Simulation summary

| Compound | Symmetry | Method | Result |
|---|---|---|---|
| UIn | P4/mmm | PET-OMat-S (machine-learned potential) | unit cell volume 46.15 Å³; number of atoms in the cell 2 |
| Pt₂CoSi | Fmmm | r²SCAN | conventional cell volume (Z = 8) 429.1 Å³ |
| Cu₄NiPt₄IrTe₁₁I₄ | C2/m | r2SCAN+rVV10 | unit cell volume 2620 Å³; number of atoms in the cell 100; volume per atom 26.20 Å³ |
| Ti₄IrCo | P4/mmm | GGA-PBEsol | cell volume V 86.10 Å³; number of atoms in the cell 6 |
| W2Mo2SeSTe6 | Cm | rev-vdW-DF2 | unit cell volume (24 atoms) 574.4 Å³ |
| Li3AsSSe3 | Cm | PET-OMAD-S (machine-learned potential) | unit cell volume 359.4 Å³; number of atoms in the cell 16 |
| Sc₂Se₂Te | Immm | GGA-PBEsol | conventional cell volume (10 atoms) 258.6 Å³ |
| Li₂CaF₄ | Cmcm | r²SCAN | conventional cell volume (28 atoms) 286.4 Å³; volume per atom 10.23 Å³ |
| Sr₆Ge | P2₁/m | r²SCAN | conventional cell volume 2632 Å³; number of atoms in the cell 56; volume per atom 47.00 Å³ |
| bcc elemental silver | - | DFT-LDA | unit cell volume (2 atoms) 32.22 Å³ |
| Cs₂CuNiCl₆ | I4/mmm | r2SCAN+U+rVV10 | unit-cell volume 494.0 Å³; number of formula units Z 2; volume per atom 24.70 Å³ |
| Sr₂Y₂O₅ | P4/mmm | r²SCAN | conventional cell volume 151.8 Å³; number of formula units Z 1 |